We ran r2SCAN on Zn$_3$PtPdNa (P6/mmm) and found that its magnetic moment is 0.00 μB/formula unit.